DFT results

| Compound | Symmetry | Method | Result |
|---|---|---|---|
| SmPdZn | P-62m | r²SCAN | average volume of samarium atoms by Bader partitioning 18.9 Å³; average volume of palladium atoms by Bader partitioning 23.8 Å³; average volume of zinc atoms by Bader partitioning 17.9 Å³ |
| L12 Rh3Nb | - | r²SCAN | average volume of niobium atoms by Bader partitioning 11.9 Å³; average volume of rhodium atoms by Bader partitioning 15.3 Å³ |
| TlGeS2 | Pnma, orthorhombic | r²SCAN+rVV10 | average volume of thallium atoms by Bader partitioning 29.7 Å³; average volume of germanium atoms by Bader partitioning 15.9 Å³; average volume of sulfur atoms by Bader partitioning 28.0 Å³ |
| Rb3CePu2O9 | Cm | r²SCAN+U | average volume of rubidium atoms by Bader partitioning 22.9 Å³; average volume of cerium atoms by Bader partitioning 16.2 Å³; average volume of plutonium atoms by Bader partitioning 14.7 Å³; average volume of oxygen atoms by Bader partitioning 15.0 Å³ |
| Ga3PtRhSc3Ge | P-6, hexagonal | r²SCAN | average volume of scandium atoms by Bader partitioning 11.1 Å³; average volume of rhodium atoms by Bader partitioning 21.6 Å³; average volume of platinum atoms by Bader partitioning 26.7 Å³; average volume of gallium atoms by Bader partitioning 16.4 Å³; average volume of germanium atoms by Bader partitioning 25.3 Å³ |
| Tb2Pd2Sn | P4/mbm | r²SCAN | average volume of terbium atoms by Bader partitioning 17.0 Å³; average volume of palladium atoms by Bader partitioning 23.4 Å³; average volume of tin atoms by Bader partitioning 28.9 Å³ |
| Co9TaSc2 | R-3m, rhombohedral | r²SCAN | average volume of scandium atoms by Bader partitioning 10.3 Å³; average volume of tantalum atoms by Bader partitioning 15.8 Å³; average volume of cobalt atoms by Bader partitioning 13.1 Å³ |
| Sr2Rh2Sn3 | C2/m | r²SCAN | average volume of strontium atoms by Bader partitioning 20.2 Å³; average volume of rhodium atoms by Bader partitioning 25.0 Å³; average volume of tin atoms by Bader partitioning 27.1 Å³ |
| AgHoS2 | P41212, tetragonal | r²SCAN | average volume of silver atoms by Bader partitioning 20.8 Å³; average volume of holmium atoms by Bader partitioning 15.2 Å³; average volume of sulfur atoms by Bader partitioning 26.7 Å³ |
| Ca3Pt2Si4 | C2/m | r²SCAN | average volume of calcium atoms by Bader partitioning 13.8 Å³; average volume of platinum atoms by Bader partitioning 29.4 Å³; average volume of silicon atoms by Bader partitioning 20.5 Å³ |
| SrYAuTe3 | Cmcm | r²SCAN+rVV10 | average volume of strontium atoms by Bader partitioning 20.4 Å³; average volume of yttrium atoms by Bader partitioning 16.2 Å³; average volume of gold atoms by Bader partitioning 25.9 Å³; average volume of tellurium atoms by Bader partitioning 39.5 Å³ |
| WTa3 | P4/mmm, tetragonal | r²SCAN | average volume of tantalum atoms by Bader partitioning 16.5 Å³; average volume of tungsten atoms by Bader partitioning 20.1 Å³ |
| YSbS3 | P21/m | r²SCAN+rVV10 | average volume of yttrium atoms by Bader partitioning 14.7 Å³; average volume of antimony atoms by Bader partitioning 20.0 Å³; average volume of sulfur atoms by Bader partitioning 26.7 Å³ |
| Pu3ULi4Se8 | R-3m, rhombohedral | r²SCAN | average volume of lithium atoms by Bader partitioning 4.2 Å³; average volume of uranium atoms by Bader partitioning 21.9 Å³; average volume of plutonium atoms by Bader partitioning 21.4 Å³; average volume of selenium atoms by Bader partitioning 36.0 Å³ |
| Ba2RhIrSn4 | Amm2 | r²SCAN | average volume of barium atoms by Bader partitioning 28.0 Å³; average volume of rhodium atoms by Bader partitioning 23.3 Å³; average volume of iridium atoms by Bader partitioning 26.5 Å³; average volume of tin atoms by Bader partitioning 27.2 Å³ |
| Y6MgRu5 | Immm | r²SCAN | average volume of yttrium atoms by Bader partitioning 15.3 Å³; average volume of magnesium atoms by Bader partitioning 10.0 Å³; average volume of ruthenium atoms by Bader partitioning 28.7 Å³ |
| IrNiFe4 | P21/m, monoclinic | r²SCAN | average volume of iron atoms by Bader partitioning 11.2 Å³; average volume of nickel atoms by Bader partitioning 11.0 Å³; average volume of iridium atoms by Bader partitioning 17.4 Å³ |
| BaThTe4 | C2/m | r²SCAN+rVV10 | average volume of barium atoms by Bader partitioning 28.0 Å³; average volume of thorium atoms by Bader partitioning 23.4 Å³; average volume of tellurium atoms by Bader partitioning 40.1 Å³ |
| rock salt barium telluride | - | r²SCAN+rVV10 | average volume of barium atoms by Bader partitioning 29.8 Å³; average volume of tellurium atoms by Bader partitioning 56.5 Å³ |
| InNi16Ca2 | R3m, rhombohedral | r²SCAN | average volume of calcium atoms by Bader partitioning 12.1 Å³; average volume of nickel atoms by Bader partitioning 12.7 Å³; average volume of indium atoms by Bader partitioning 14.7 Å³ |
| SrYRh2 | P4/mmm | r²SCAN | average volume of strontium atoms by Bader partitioning 18.0 Å³; average volume of yttrium atoms by Bader partitioning 14.4 Å³; average volume of rhodium atoms by Bader partitioning 26.9 Å³ |
| La3Pd4Ge2 | C2/m | r²SCAN | average volume of lanthanum atoms by Bader partitioning 22.2 Å³; average volume of palladium atoms by Bader partitioning 23.8 Å³; average volume of germanium atoms by Bader partitioning 22.3 Å³ |
| ZnInGa3 | I4mm | r²SCAN | average volume of zinc atoms by Bader partitioning 16.8 Å³; average volume of indium atoms by Bader partitioning 24.1 Å³; average volume of gallium atoms by Bader partitioning 18.8 Å³ |
| ZnMnGeO4 | Pnma | r²SCAN+U | average volume of zinc atoms by Bader partitioning 9.1 Å³; average volume of manganese atoms by Bader partitioning 10.4 Å³; average volume of germanium atoms by Bader partitioning 8.0 Å³; average volume of oxygen atoms by Bader partitioning 13.7 Å³ |